Computed values

## bismuth gold tin telluride (BiAuSnTe₃) (space group P2₁/m)
r2SCAN shifted to the HSE06 gap + spin-orbit coupling results
calculated onset above band gap: 0.22 eV
onset of direct absorption at 10 per μm: 0.94 eV
direct absorption at 589 nm: 68 per μm
efficiency of an ideal solar cell 0.5 μm thick by direct absorption: 18.0 %

## rubidium zinc bismuth hydride (Rb₂ZnBiH) (space group P2₁/m)
r2SCAN+rVV10 shifted to the HSE06 gap results
calculated onset above band gap: 0.03 eV
onset of direct absorption at 10 per μm: 1.81 eV
efficiency of an ideal solar cell 0.5 μm thick by direct absorption: 28.1 %

## ordered W₀.₅Mo₀.₅Se₂ (space group P6̄m2)
r2SCAN shifted to the HSE06 gap + spin-orbit coupling results
calculated onset above band gap: 0.34 eV
onset of direct absorption at 10 per μm: 2.05 eV
direct absorption at 589 nm: 11 per μm
efficiency of an ideal solar cell 0.5 μm thick by direct absorption: 22.8 %

## potassium indium titanium iodide (K₂InTiI₆) (space group P1)
r2SCAN+U+rVV10 shifted to the HSE06 gap results
calculated onset above band gap: 0.07 eV
onset of direct absorption at 10 per μm: 1.87 eV
direct absorption at 589 nm: 6.0 per μm
efficiency of an ideal solar cell 0.5 μm thick by direct absorption: 23.5 %